Simulation summary

PBEsol+DMFT predicts that TaNb2Co9(0001) surface (No. 166) (12.3 Å film) has a linear specific heat coefficient γ of 73.61 mJ/(mol K²).

r²SCAN gives La5RuPb3 (P63/mcm) an E_hull of 52 meV per atom, a cohesive energy Ec of 4.50 eV/atom, a DOS at EF of 0.79 per eV per atom, a band-structure Sommerfeld coefficient γ_band of 16.83 mJ/(mol K²), a mass density of 8.03 g/cm³ and a formation enthalpy with spin-orbit coupling of -0.700 eV/atom.

r2SCAN+rVV10 predicts that Bi2In2Te5 (No. 164) has an E_hull of 74 meV per atom, a cohesive energy Ec of 2.82 eV/atom, a DOS at EF of 0.46 per eV per atom, a band-structure Sommerfeld coefficient γ_band of 9.72 mJ/(mol K²), a mass density of 7.30 g/cm³ and a formation enthalpy with spin-orbit coupling of -0.255 eV/atom.

r2SCAN+rVV10, harmonic gives Al5Sb3Te3 (No. 25) a r²SCAN maximum phonon frequency ω_max of 367 cm^-1, a vibrational entropy S_vib at 298 K (r2SCAN) of 382 J/(mol K), a largest imaginary phonon frequency (r2SCAN, given as negative, 0 if none) of 0 cm^-1, a single-axis r.m.s. atomic displacement √⟨u²⟩ of Sb at T = 0 K (r2SCAN meta-GGA) of 0.0396 angstrom, a mean vibration frequency of antimony atoms with the r²SCAN meta-GGA of 122 cm^-1 and a r²SCAN average force constant of antimony of 153 N/m.

r²SCAN predicts that SrBi(CO3)2 (No. 15) has an E_hull of 87 meV per atom, a cohesive energy Ec of 5.46 eV/atom, a DOS at EF of 0.02 per eV per atom, a band-structure Sommerfeld coefficient γ_band of 0.5 mJ/(mol K²), a mass density of 5.14 g/cm³ and a formation enthalpy with spin-orbit coupling of -1.799 eV/atom.

PBEsol+DMFT gives a (0001) film of Ir (about 13 Å thick, with Ru for the outermost Ir) a linear specific heat coefficient γ of 2.915 mJ/(mol K²).

r²SCAN predicts that Mg2Pd6B (Fm-3m) has an E_hull of 0.0 meV per atom, a cohesive energy Ec of 4.40 eV/atom, a DOS at EF of 0.25 per eV per atom, a band-structure Sommerfeld coefficient γ_band of 5.31 mJ/(mol K²) and a mass density of 8.87 g/cm³.

PBEsol+DMFT predicts that CoAl2 (Fm-3m) has a linear specific heat coefficient γ of 5.568 mJ/(mol K²).

r2SCAN+rVV10 gives Mn3IrTe8 (R-3m) an E_hull of 44 meV per atom, a cohesive energy Ec of 3.52 eV/atom, a DOS at EF of 0.43 per eV per atom, a band-structure Sommerfeld coefficient γ_band of 12.0 mJ/(mol K²), a mass density of 7.14 g/cm³ and a formation enthalpy with spin-orbit coupling of -0.353 eV/atom.

PBEsol+DMFT gives Pt2Rh2CuAl3 (Pmm2) (2 + 2 superlattice) a linear specific heat coefficient γ of 5.144 mJ/(mol K²).

PBEsol+DMFT predicts that Ni5Sn(100) surface (No. 65) (3.7 Å film) has a linear specific heat coefficient γ of 91.74 mJ/(mol K²).

r²SCAN predicts that Ni8FeS8 (Fm-3m) has an E_hull of 20 meV per atom, a cohesive energy Ec of 4.31 eV/atom, a DOS at EF of 0.67 per eV per atom, a band-structure Sommerfeld coefficient γ_band of 26.9 mJ/(mol K²) and a mass density of 5.20 g/cm³.